Simulation summary

We ran r²SCAN with HSE06 band edges on Li on Sr's site in SrHfO3 (Pnma) and found that its ZPL of the conduction-band-to-defect transition (initial charge state 0) is 4.95 eV, its lattice relaxation energy for electron capture by the 0 charge state is 1.15 eV, its average phonon energy for electron capture in charge state 0 is 50 meV, its lower bound on the HR factor for electron capture at charge 0 is 22.9, its classical NMP barrier (e⁻ capture, initial charge state 0) is 3.16 eV and its photoluminescence peak energy for radiative recombination of a conduction-band electron with the defect in charge state 0 is 3.80 eV. We ran HSE06 on defect zinc-blende Si3P4 (100) (outermost layer 2 P, subsurface 2 Si, from the bulk band edges) and found that its CBM depth below vacuum is 5.00 eV.